Calculated properties

When tetragonal Fe$_{2}$Hf$_{3}$Ni (P4/mmm, #123) is calculated with vdW-DF2, the volume of the unit cell (6 atoms) is 99.19 Å³. We ran r2SCAN meta-GGA on tetragonal SrC$_{2}$ (strontium carbide) (I4/mcm, #140) and found that its volume of the unit cell is 207.8 Å³, its number of formula units Z is 4 and its volume per atom is 17.32 Å³. We ran PET-OMat-S (machine-learned potential) on tetragonal MnO$_{6}$TiZn$_{2}$ (P4/mmm, #123) (remark: not the ground state) and found that its volume of the unit cell (10 atoms) is 109.4 Å³ and its volume per atom is 10.94 Å³. We ran LDA+SOC on hexagonal F$_{2}$IK (P6$_{3}$/mmc, #194) and found that its volume of the unit cell is 186.9 Å³ and its number of atoms in the cell is 8. When Heusler AlCo$_{2}$Ti (Fm-3m, #225) is calculated with r2SCAN meta-GGA, the volume of the unit cell (16 atoms) is 196.8 Å³. When monoclinic Mn$_{4}$Ni$_{5}$Pt (C2/m, #12) is calculated with DFT (PBEsol), the volume of the unit cell (Z = 2) is 238.8 Å³. We ran r2SCAN meta-GGA on Mo2AsS2 (P21/m) and found that its volume of the unit cell (10 atoms) is 172.6 Å³. We ran r2SCAN+rVV10 on MgAl2Se4 (R-3m) and found that its volume of the unit cell (hexagonal axes) is 503.1 Å³ and its number of formula units Z is 3.